Calculations on Ti5Cu8Ga3 (Pm-3m) with PBEsol yield a highest magnetic moment on any atom of 0.69 μB, a spontaneous magnetization of 0.10 T, an unsigned degree of spin polarisation at E_F of 0.00 % and an energy advantage of parallel spin alignment over the best alternative arrangement of 6 meV per magnetic atom.